Computed values

According to evGW0@PBEsol, Rh4Bi4Se3S in R3 (+0.8% uniaxial strain along [11-20]) has a computed band gap of 0.6 eV. According to AM05, LiAlS2 in I-42d has a computed band gap of 3.5 eV. At the hybrid DFT (HSE06) level, Ca2PaPuO8 in #65 shows a computed band gap of 2.5 eV. According to PBEsol+D3(BJ), ZnTl3AsSe4 in #1 (+1% biaxial strain in the (001) plane) has a computed band gap of 0.2 eV. According to GW (G0W0@r2SCAN), half-Heusler LiZnP has a computed band gap of 2.1 eV. Experimentally, it has a band gap of 2.04 eV (half-Heusler). According to DFT (PBEsol), Th3SiBi2 in #164 has a computed band gap of 0.0 eV. At the hybrid DFT (HSE06) level, Ag2ZnGeS4 in #7 shows a computed band gap of 2.3 eV. Measurements on Ag2ZnGeS4 (phase not stated) find a band gap of 2.5 eV (powder). At the r2SCAN0 level, MgZnO2 in #160 (+1.2% biaxial strain in the (10-10) plane) shows a computed band gap of 4.4 eV. In experiments on Mg0.5Zn0.5O (alloy), the band gap is 4.5 eV (film).